Simulation summary

Crystal  Symmetry  Theory  Remark  Result
Ag7Au5In2Sn2  I-42m  DFT (LDA)  -  unit cell volume (32 atoms) 564.6 Å³; volume per atom 17.65 Å³
MgGa2GeO6  Imma  DFT (r2SCAN)  -  unit cell volume (Z = 8) 823.2 Å³; volume per atom 10.29 Å³
HfPtZn  Cmcm  DFT (r2SCAN)  -  volume of the conventional unit cell (Z = 4) 204.5 Å³; volume per atom 17.04 Å³
Ag2PtBr6  R-3  r2SCAN+rVV10  -  conventional cell volume (hexagonal axes) 703.1 Å³; number of atoms in the cell 27; volume per atom 26.04 Å³
Ca3LaAlAs4  P21/c  DFT (r2SCAN)  -  unit-cell volume (Z = 8) 1890 Å³
AuO  C2/c  DFT (r2SCAN)  -  volume of the conventional unit cell 256.3 Å³; number of atoms in the cell 16
CaSiGe  P3m1  PET-OMat-S (machine-learned potential)  -  unit cell volume (Z = 1) 67.60 Å³; volume per atom 22.53 Å³
Pd6Ni2AgSn3  C2/m  DFT (r2SCAN)  -  unit-cell volume (Z = 2) 374.2 Å³; volume per atom 15.59 Å³
C21H36O8  P1  r2SCAN+rVV10  -  cell volume (65 atoms) 516.8 Å³
Na2O2  P-62m  MS2  -  unit cell volume 146.0 Å³; number of formula units Z 3; volume per atom 12.17 Å³
BaSrBi6  P4/mmm  DFT-PBE  -  volume of the conventional unit cell 270.0 Å³; number of formula units Z 1; volume per atom 33.75 Å³
β-FeP4  -  DFT-PBEsol  -  volume of the conventional unit cell 571.7 Å³; number of formula units Z 8
Mo2S2SeTe  P3m1  r2SCAN+rVV10  -  volume of the unit cell 121.7 Å³; number of formula units Z 1; volume per atom 20.28 Å³
TaWMoAl  F-43m  SevenNet-l3i5 (machine-learned potential)  -  conventional cell volume (16 atoms) 255.5 Å³
Si3C2Ge  Cmc21  DFT-PBEsol  -  unit-cell volume (24 atoms) 313.8 Å³
Mo2AlC  R3m  DFT (r2SCAN)  -  unit cell volume (hexagonal axes, Z = 3) 158.6 Å³
orthorhombic tridymite (SiO2)  C2221  non-SCC DFTB (tight binding)  -  unit cell volume (24 atoms) 333.7 Å³
TaNi6Si  P4/mmm  DFT-PBEsol  -  volume of the conventional unit cell 89.23 Å³; number of formula units Z 1
ZrTiS4  P-4m2  DFT (LDA)  -  unit cell volume 110.2 Å³; number of formula units Z 1
Nb3N  P-6m2  DFT (r2SCAN)  -  conventional cell volume (Z = 1) 60.24 Å³
TiTe3  P21/m  optB86b-vdW  -  unit cell volume 214.8 Å³; number of atoms in the cell 8; volume per atom 26.85 Å³
K2TiTeS2  Cmcm  HSEsol  -  unit cell volume 673.7 Å³; number of formula units Z 4
SmZn2Al2  I4/mmm  DFT-PBEsol  not the ground state  cell volume V (Z = 2) 188.0 Å³
Ag2CuPS4  I-4  hybrid DFT (HSE06)  -  unit cell volume (16 atoms) 325.1 Å³